First-principles data

Crystal & Symmetry & Method & Result \\
\hline
Rh$_{3}$Sb$_{2}$As$_{2}$ & P2$_{1}$/c, No. 14 & DFT-r2SCAN & Rh–As nearest-neighbor distance 2.41 Å; Rh–Sb nearest-neighbor distance 2.62 Å \\
Pt$_{4}$MnLa$_{2}$Sb$_{3}$ & P-4m2, No. 115 & DFT-r2SCAN & Pt–Sb nearest-neighbor distance 2.60 Å; Mn–Pt nearest-neighbor distance 2.63 Å; La–Pt nearest-neighbor distance 3.42 Å \\
ZnCu$_{3}$Sr & Imma, No. 74 & DFT-r2SCAN & nearest-neighbour Cu–Cu distance 2.43 Å; Cu–Zn nearest-neighbor distance 2.45 Å; Sr–Cu nearest-neighbor distance 3.13 Å \\
Sn$_{2}$P$_{2}$O$_{12}$S & Cc, No. 9 & DFT-r2SCAN & S–O nearest-neighbor distance 1.46 Å; P–O nearest-neighbor distance 1.51 Å; Sn–O nearest-neighbor distance 1.97 Å \\
CrAsS4 & C2/m & r2SCAN+rVV10 & As–S nearest-neighbor distance 2.34 Å; Cr–S nearest-neighbor distance 2.36 Å \\
Sn$_{2}$PbCs$_{2}$Se$_{4}$ & C2/m, No. 12 & r2SCAN+rVV10 & Sn–Se nearest-neighbor distance 2.63 Å; Pb–Se nearest-neighbor distance 3.06 Å; Cs–Se nearest-neighbor distance 3.50 Å \\
C$_{6}$H$_{24}$Cl$_{6}$N$_{3}$Sb & P-1, No. 2 & r2SCAN+rVV10 & N–H nearest-neighbor distance 1.03 Å; H–C nearest-neighbor distance 1.09 Å; H–Cl nearest-neighbor distance 2.17 Å; Sb–Cl nearest-neighbor distance 2.41 Å \\
Na$_{3}$B$_{5}$O$_{9}$·H$_{2}$O & Pca2$_{1}$, No. 29 & DFT-r2SCAN & H–O nearest-neighbor distance 0.98 Å; B–O nearest-neighbor distance 1.36 Å; Na–O nearest-neighbor distance 2.26 Å \\
La2PdPt3Ge4 & P-4m2 & DFT-r2SCAN & Pt–Ge nearest-neighbor distance 2.50 Å; Pd–Ge nearest-neighbor distance 2.55 Å; La–Ge nearest-neighbor distance 3.29 Å \\
Au$_{3}$Rb$_{8}$OBr$_{3}$ & R-3m, No. 166 & r2SCAN+rVV10 & Rb–O nearest-neighbor distance 2.77 Å; Rb–Br nearest-neighbor distance 3.37 Å; Rb–Au nearest-neighbor distance 3.40 Å \\
ScAg$_{2}$Cs$_{3}$F$_{9}$ & P-3m1, No. 164 & DFT-r2SCAN & Sc–F nearest-neighbor distance 2.03 Å; Ag–F nearest-neighbor distance 2.25 Å; Cs–F nearest-neighbor distance 3.07 Å \\
Cu$_{2}$Sr$_{2}$S$_{3}$ & C2/m, No. 12 & DFT-r2SCAN & Cu–S nearest-neighbor distance 2.36 Å; Sr–S nearest-neighbor distance 2.84 Å \\
In$_{2}$Zr & Cmmm, No. 65 & DFT-r2SCAN & nearest-neighbour In–In distance 2.97 Å; Zr–In nearest-neighbor distance 3.03 Å \\
AlCuAu$_{2}$ & C2/m, No. 12 & DFT-r2SCAN & Cu–Al nearest-neighbor distance 2.59 Å; Au–Al nearest-neighbor distance 2.70 Å \\
SnCa$_{2}$S & R-3m, No. 166 & r2SCAN+rVV10 & Ca–S nearest-neighbor distance 2.80 Å; Ca–Sn nearest-neighbor distance 3.29 Å \\
Sr$_{7}$H$_{12}$Cl$_{2}$ & P-6, No. 174 & DFT-r2SCAN & Sr–H nearest-neighbor distance 2.39 Å; Sr–Cl nearest-neighbor distance 3.11 Å \\